We ran r2SCAN meta-GGA on rhombohedral intermetallic Sc<sub>4</sub>RhPd<sub>2</sub>In in R-3m, rhombohedral and found that its spectral width of the indefinite-permittivity range is 0.00 eV and its mean imaginary part of the interband dielectric function from 800 to 2500 nm is 36.